Task: estimate the r2SCAN+rVV10 result for ordered Sr0.25Ca0.75Se (No. 123) (T/K = 300).
Answer: κL,a 12 W m-1 K-1, LTC along the b-axis 12 W m-1 K-1 and LTC along the c-axis 8.0 W m-1 K-1

Task: estimate the WC result for the (100) face of YCuOSe (No. 129) (7.7 Å thick layer) (remark: doubtful: it includes the strain energy of another functional's geometry).
Answer: specific surface energy 1.07 J m-2

Q: What does r²SCAN give for Hf4ZnGa11 (P4mm)?
A: The electric field gradient (EFG) Vzz at zinc nuclei is 5.20 ×10²¹ V/m², the Zn-site field-gradient asymmetry parameter is 0.00, the abs(CQ) for Zn is 15.3 MHz and the highest pure quadrupole resonance frequency of zinc is 4.60 MHz.

Task: estimate the SOGGA result for ordered Mg0.5Zn0.5LaIn (No. 71).
Answer: E_form -0.34 eV per atom